Computed values

EuYbH2Br2 [P4mm]
functional: r²SCAN
electrons per atom (filled shells, Yb 4f): 13.9
band centre from the valence band top (filled shells, Yb 4f): -0.07 eV
electrons per atom (filled shells, H 1s): 1.2
band centre from the valence band top (filled shells, H 1s): -4.81 eV
electrons per atom (filled shells, Br 4p): 5.3
band centre from the valence band top (filled shells, Br 4p): -5.48 eV

NaNiF4 [P2_1/c]
functional: r2SCAN+U
mean electron effective mass: 9.60 electron masses

Ba2Zn(PO4)2 [C2/m]
functional: r²SCAN
energy above hull: 37 meV/atom
cohesive energy: 5.49 eV/atom
density: 4.18 g/cm³

CsLuP2S6 [P-1]
functional: r2SCAN+rVV10
hole mass (at 12° from a): 1.5 m_e
hole mass (at 19° from the normal to the ab plane): 2.8 m_e
hole mass (at 16° from b): 8.6 m_e